Simulation summary

According to GGA-PBEsol, In<sub>2</sub>CuAsSe<sub>2</sub> [I-4m2] has a lowest q = 0 optical phonon frequency ν<sub>opt</sub> (minus sign if imaginary) of 42.07 cm-1.